With TM, we obtain for LaPt3B (P4mm, tetragonal) a volume of the conventional unit cell (5 atoms) of 82.04 Å³.
Calculations on PdPtAgZn (I4/mmm, tetragonal) with HSE06 yield a volume of the conventional unit cell of 243.9 Å³ and a number of formula units Z of 4.
With r2SCAN, we obtain for Ta2WOs (P4/mmm, tetragonal) a volume of the conventional unit cell of 65.48 Å³ and a number of atoms in the cell of 4.
Calculations on MgMn2MoO6 (Ibca, orthorhombic) with r2SCAN+U yield a volume of the conventional unit cell of 892.0 Å³ and a number of atoms in the cell of 80.